Simulation summary

Q: What does r²SCAN give for CrSc3O6 [R-3]?
A: The spin contribution to the Cr magnetic moment is 2.43 μB.

Q: What does BLYP give for TlCr5Se8 [C2/m]?
A: The spin contribution to the Cr magnetic moment is 2.81 μB.

Q: What does r2SCAN+D3 give for chromium gallium carbide [P63/mmc]?
A: The spin contribution to the Cr magnetic moment is 1.81 μB.